CoNiIr intermetallic (space group P3m1, no. 156); PBEsol+DMFT; Sommerfeld coefficient 25.173 mJ/(mol K²)
VZr5C6 (space group C2/m), on the lattice of HfZr5C6; PBEsol+DMFT; Sommerfeld coefficient 9.65 mJ/(mol K²)
Mg2Tc (space group P4/nmm); r2SCAN, harmonic; r2SCAN ratio of the top to the bottom of the first phonon gap (1 if gapless) 1; r2SCAN ZPE 38.8 meV/atom; r2SCAN vibrational entropy at 298 K 81.9 J/(mol K)
Zr2TiN (zirconium titanium nitride) (space group Immm, no. 71), (0 1 0) face, 8.1 Å film; PBEsol+DMFT; Sommerfeld coefficient 10.804 mJ/(mol K²)
CuTa2O6 (copper tantalum oxide) (space group P-1, no. 2); r²SCAN; isochoric heat capacity C_V at T = 50 K 27.9 J/(mol K); isochoric heat capacity C_V at T = 100 K 72.0 J/(mol K); isochoric heat capacity C_V at T = 200 K 134.1 J/(mol K); isochoric heat capacity C_V at T = 298 K 167.4 J/(mol K); isochoric heat capacity C_V at T = 600 K 205.2 J/(mol K); isochoric heat capacity C_V at T = 1000 K 216.9 J/(mol K)
Ag9Zn2Si2 (silver zinc silicide) (space group I-43m, no. 217); r2SCAN, quasi-harmonic to first order, at constant pressure, with the electrons' part, if any; r2SCAN isobaric heat capacity at 300 K 333 J/(mol K)
ε-Cu3Sn (space group Pmmn, no. 59); PET-MAD, by thermodynamic integration; melting temperature from a universal interatomic potential 823 K; melting enthalpy ΔH_m from a foundation-model potential 37.2 kJ/mol; ΔV/V on melting (uMLIP) 5.9 %; vs lab value: Cu3Sn (Cmcm): melting point = 700 °C (approximate, after solid-state transition at 676 C)
NiIr2 intermetallic (space group P-3m1, no. 164); PBEsol; lowest optical phonon frequency at Γ (imaginary shown as negative) 99.05 1/cm; average linear CTE at 300 K 7.090 ppm/°C; CTE perpendicular to c at 300 K 6.876 ppm/°C; α_c at 300 K 7.517 ppm/°C; Grüneisen γ(300 K) 2.263; isobaric heat capacity C_p at T = 300 K 74.67 J/(mol K)